| Crystal | Symmetry | Functional | Remark | Result |
|---|---|---|---|---|
| CoNi | Pm-3m | DFT (LDA) | - | total magnetic moment per formula unit 2.23 μB |
| ZnBrCl | I212121 | r2SCAN+rVV10 | - | total spin moment 0.00 μB per formula unit |
| LiYSnWO6 | P21 | DFT-r2SCAN | - | net moment per formula unit 0.00 μB |
| Fe8SnSe18 | P21 | r2SCAN+rVV10 | - | total magnetic moment 0.00 μB per formula unit |
| Cs2CuRuCl6 | P-3m1 | r2SCAN+rVV10 | - | total magnetic moment 1.0 μB per formula unit |
| Co2AgNi5 | P2 | DFT-PBEsol | another spin order may be lower | total magnetic moment 6.20 μB/formula unit |
| Sr2NiO2Cl2 | I4/mmm | r2SCAN+U | - | total magnetic moment 0.00 μB per formula unit |
| CaRuNiO6 | P312 | LDA+U | another spin order may be lower | net magnetic moment 1.96 μB/formula unit |